First-principles data

Formula, Space group, Theory, Result
AlGaNP, No. 1, BEEF-vdW, unit cell volume 189.2 Å³; number of formula units Z 3
Ga₃AlAs₄ (gallium aluminum arsenide), No. 121, r2SCAN, conventional cell volume (16 atoms) 364.5 Å³